{"formula": "orthorhombic MnYB2", "sg": "Pnma, #62", "xc": "r²SCAN", "unit-cell volume (16 atoms) [Å³]": 199.4}
{"formula": "trigonal CdSb2", "sg": "P-3m1, #164", "xc": "PBEsol", "unit-cell volume [Å³]": 81.33, "number of atoms in the cell": 3}
{"formula": "HgF", "sg": "I4/mmm", "xc": "BLYP", "unit-cell volume [Å³]": 177.7, "number of atoms in the cell": 8}
{"formula": "tetragonal CrTa5", "sg": "P4/mmm, #123", "xc": "r2SCAN+rVV10", "unit-cell volume [Å³]": 100.8, "number of atoms in the cell": 6}
{"formula": "SbBPAs", "sg": "R3m", "xc": "r2SCAN+rVV10", "unit-cell volume (hexagonal axes) [Å³]": 223.2, "number of formula units Z": 3}
{"formula": "rock-salt HfC", "sg": "Fm-3m", "xc": "WC", "unit-cell volume [Å³]": 98.58, "number of atoms in the cell": 8}
{"formula": "cubic LuMg3", "sg": "Fm-3m, #225", "xc": "PBEsol", "unit-cell volume (Z = 4) [Å³]": 371.5}
{"formula": "cubic Ga2Ru3Sb5", "sg": "I-43m, #217", "xc": "r2SCAN+rVV10", "unit-cell volume [Å³]": 770.4, "number of atoms in the cell": 40}
{"formula": "tetragonal ZnRh2Ge", "sg": "P4/mmm, #123", "xc": "MACE-MPA-0 (machine-learned potential)", "unit-cell volume (Z = 1) [Å³]": 55.46, "volume per atom [Å³]": 13.86}
{"formula": "hexagonal Ta5C3", "sg": "P6_3/mcm, #193", "xc": "PBEsol", "unit-cell volume (16 atoms) [Å³]": 196.4}
{"formula": "Sn2Si4C3Ge3", "sg": "P3m1", "xc": "rev-vdW-DF2", "unit-cell volume (Z = 1) [Å³]": 210.1, "volume per atom [Å³]": 17.51}
{"formula": "rhombohedral Al2ZrB6", "sg": "R-3m, #166", "xc": "PBEsol", "unit-cell volume (hexagonal axes) [Å³]": 248.6, "number of atoms in the cell": 27, "volume per atom [Å³]": 9.207}
{"formula": "Y2Sc3Al2N7", "sg": "R3m", "xc": "PET-MAD-S 1.6+D3(BJ) (machine-learned potential)", "unit-cell volume (hexagonal axes) [Å³]": 470.2, "number of formula units Z": 3, "volume per atom [Å³]": 11.20}
{"formula": "orthorhombic NaK2I3", "sg": "Immm, #71", "xc": "PBEsol", "unit-cell volume (12 atoms) [Å³]": 472.8}
{"formula": "NiAs-type CrTe", "xc": "PBEsol", "unit-cell volume [Å³]": 83.01, "number of formula units Z": 2}
{"formula": "GdRhGa", "sg": "P-62m", "xc": "PBEsol", "unit-cell volume [Å³]": 168.2, "number of formula units Z": 3}